Calculated properties

AcGaN2 (P3_121) by r²SCAN with the gap of HSE06, with independent particles → max. principal RI (λ = 532 nm) 2.64
BaTi4N6 (Cmcm) by r²SCAN+SOC → energy separation of the spin-split valence bands 0.00 meV, valence-band spin-splitting coefficient α 0.00 eV Å, spin splitting of the conduction band 0.00 meV, conduction band spin splitting parameter α_c 0.00 eV Å